AlBN2 (#160), -1.6% biaxial strain parallel to (0001) by SevenNet-0 (machine-learned potential) => energy relative to the unstrained structure 7.084 meV/atom, average in-plane stress (tensile positive) -8.973 GPa
4H-Ag (#194), -3% biaxial strain parallel to (0001) by DFT (PBEsol) (remark: doubtful) => energy relative to the unstrained structure 25.10 meV/atom
Ti2CSn MAX phase (P63/mmc), +2% uniaxial strain along [0001] by PET-OMat-S (machine-learned potential) => energy relative to the unstrained structure 4.126 meV/atom, uniaxial tensile stress (negative in compression) 4.205 GPa
AlN, ε = +2.4% along [1-100], all other strain components zero by DFT (PBE) => energy relative to the unstrained structure 6.513 meV/atom, uniaxial tensile stress (negative in compression) 8.614 GPa